1. BiSbSe2S2 in Cmc21: vdW-DF-cx energy per unit area required to peel a layer from the bulk 27.6 meV/Å^2
2. Cu5Si2Se7 in C2, #5: r²SCAN volume per atom 20.6 Å3/atom
3. red-phase CoNaPO4: r²SCAN+U nearest-neighbour P–O distance 1.52 Å, nearest-neighbour Co–O distance 1.97 Å, nearest-neighbour Na–O distance 2.34 Å
4. CuIr3Sr2As4 in P-4m2, #115: r²SCAN ε″ (interband, 3 eV) 7.6, ε″ (interband, 5 eV) 7.8
5. CdI2-type SiS2, (0001) face, S-terminated, with Si beneath: r²SCAN+rVV10 shift of the outer S atoms toward the vacuum, relative to the slab midplane 0.00 Å
6. Cr5LiTe8 in F-43m, #216: r²SCAN+SOC orbital magnetic moment of lithium with spins along the a axis -0.002 Bohr magnetons
7. HgKP3O9 in P2_12_12_1, #19: r²SCAN electron DOS effective mass 0.87 m₀, effective density of states at the conduction band edge at 300 K 2e+19 cm^-3, gap to the next-higher conduction band 0.19 eV, valence-band hole effective mass 9.4 m₀, effective hole mass for density of states calculations 12 m₀, effective density of states at the valence band edge at 300 K 1.1e+21 cm^-3
8. MgHgCd2Se4 in I-42m, (101) surface, ending in half a plane of Hg over Se, from the bulk band edges: r²SCAN+rVV10 surface electron affinity χ 5.25 eV
9. Al2TeS2 in I4_1md, #109, free holes: HSE06+SOC thermopower S with 1e+18 carriers/cm³ at 300 K 708 μV K⁻¹, thermopower S with 1e+19 carriers/cm³ at 300 K 510 μV K⁻¹, thermopower S with 1e+20 carriers/cm³ at 300 K 311 μV K⁻¹, thermopower S with 1e+21 carriers/cm³ at 300 K 113 μV K⁻¹
10. TmNiB4 in Pbam: r²SCAN average atomic basin volume of thulium from Bader analysis 12.3 Å³, average atomic basin volume of nickel from Bader analysis 9.9 Å³, average atomic basin volume of boron from Bader analysis 8.4 Å³
11. HoAl3B4O12 in R32, #155: r²SCAN (remark: 4f levels left out) ΔE_hull 0.0 meV/atom, ρ_calc 4.46 g/cm3
12. VPtB in Cmcm: r²SCAN stiffness matrix element C11 308 GPa, stiffness matrix element C12 255 GPa, stiffness matrix element C13 206 GPa, stiffness matrix element C22 316 GPa, stiffness matrix element C23 225 GPa, stiffness matrix element C33 344 GPa